DFT results

1. monoclinic Mo5UO16: r²SCAN+U C11 298 GPa, C12 68.7 GPa, C13 81.3 GPa, C22 175 GPa, C23 55.1 GPa, C33 281 GPa
2. Sr2ZrO4 in Pbam, interstitial Sr: r²SCAN with HSE06 band edges (remark: further charges may be stable) 0–0 transition energy for hole capture starting from charge state +1 4.09 eV, reorganization energy for hole capture by the q = +1 defect 1.51 eV, mean phonon energy of the q → q + 1 hole-capture transition with q = +1 45 meV, classical barrier ΔEb for non-radiative hole capture in the +1 charge state 1.10 eV, emission peak energy for radiative hole capture in charge state +1 2.58 eV, emission FWHM at 300 K for hole capture in charge state +1 0.73 eV
3. AgFe4Ta in F-43m, no. 216: DFT (r2SCAN) Re(ε) at 633 nm -0.24, absorptive part ε2 of the complex permittivity for 633 nm light 24
4. CoPd6Cu in Fm-3m: DFT (r2SCAN) plasma frequency 5.67 eV, root-mean-square Fermi velocity 3.88 ×10⁵ m/s, λ × ρ0 7.75 ×10⁻¹⁶ Ω m², transport spin polarisation 37 %